DFT results

crystal  space group  case  method  remark  result
ordered La3In0.5Ga0.5  P4/mmm  -  r2SCAN meta-GGA  -  V_zz(In) 0.75 ×10²¹ V/m²; EFG asymmetry parameter η at the In site 0.00; In quadrupolar coupling constant C_Q (absolute value) 14.1 MHz; highest nuclear quadrupole resonance frequency of indium 2.35 MHz; V_zz(Ga) -0.56 ×10²¹ V/m²; EFG asymmetry parameter η at the Ga site 0.00
AgZnGaTe3  Cm  free carriers (electrons)  HSE06 + SOC  -  maximum PF/τ at room temperature 5.4 ×10¹⁰ W/(m K² s); maximum PF/τ at 600 K 19 ×10¹⁰ W/(m K² s); maximum PF/τ at 900 K 34 ×10¹⁰ W/(m K² s)
TaCr  P63/mmc  -  r2SCAN meta-GGA  -  atomic volume 15 Å3/atom
Fe2AlO4  I-4m2  -  r²SCAN+U  -  valence-band hole effective mass within the ab plane 1.7 m_e
Ta5WMn4  P4/mmm  -  r2SCAN meta-GGA  -  interband imaginary permittivity ε″ at 0.5 eV 22; interband imaginary permittivity ε″ at 0.75 eV 25; interband imaginary permittivity ε″ at 1 eV 27; interband imaginary permittivity ε″ at 1.25 eV 26; interband imaginary permittivity ε″ at 1.5 eV 28; interband imaginary permittivity ε″ at 2 eV 34
infinite-layer SrCuO2  -  Ge replacing Cu, substituted fraction x = 1/8  r²SCAN+SOC  doubtful  substitution energy E_sub -1.2 eV
Mg2CdTe3  Cc  holes  HSE06 + SOC  -  thermopower at room temperature for a doping level of 1e+18 cm⁻³ 519 uV/K; thermopower at room temperature for a doping level of 1e+19 cm⁻³ 323 uV/K; thermopower at room temperature for a doping level of 1e+20 cm⁻³ 144 uV/K; thermopower at room temperature for a doping level of 1e+21 cm⁻³ 42 uV/K
ferroelectric lithium metatantalate  -  -  r2SCAN meta-GGA  -  temperature coefficient of the conduction band edge at room temperature (fixed lattice) -0.31 meV/K; zero-point shift ΔE_CBM excluding lattice expansion -262 meV; CB edge energy shift ΔE_c at room temperature excluding lattice expansion -312 meV
LaCu2Sb2O4S2  I4/mmm  -  r²SCAN+rVV10  -  lightness (L*) 57; a* (CIELAB colour) 1; colour coordinate b* 3; C* (CIELAB color) 3
Co4Cu3  I4/mmm  -3% uniaxial strain along [100]  HSE06 hybrid DFT  doubtful: the cells may be in different spin or electronic states, so their differences needn't come from the stated change  net spin moment 1.1 μ_B/atom
Ba3Au2  R-3c  -  r2SCAN meta-GGA  -  real part of the dielectric function at 633 nm -8.1; optical dielectric constant (imaginary part, 633 nm) 6.8
ordered CdS0.5Te0.5  Pmn21  under 1.5 GPa  HSE06 hybrid DFT  -  softest optical mode frequency at q = 0 (negative if unstable) 32.80 cm-1
Sn3O(PO4)3  P21/m  -  HSE06 hybrid DFT  -  computed E_g^SOC 0.00 eV
Ca3MgO4  Pmmm  p-type carriers  HSE06 + SOC  -  thermopower at room temperature for a doping level of 1e+18 cm⁻³ 632 uV/K; thermopower at room temperature for a doping level of 1e+19 cm⁻³ 435 uV/K; thermopower at room temperature for a doping level of 1e+20 cm⁻³ 248 uV/K; thermopower at room temperature for a doping level of 1e+21 cm⁻³ 100 uV/K
CsSrCl3  P4/mbm  -  r²SCAN+rVV10 shifted to the HSE06 gap  -  photon energy at which the direct absorption coefficient reaches 1 μm⁻¹ 6.73 eV; computed absorption onset relative to the band gap 0.10 eV; photon energy at which the direct absorption coefficient reaches 10 μm⁻¹ 7.46 eV; direct absorption coefficient at 589 nm 0.00 per μm; limiting efficiency of a 0.5-micrometre-thick solar cell based on the direct absorption spectrum 0.0 %
NiRuRh  Imm2  -  r2SCAN meta-GGA  -  average Ni Bader charge 0.09 e; average Ru Bader charge 0.10 e; average Rh Bader charge -0.18 e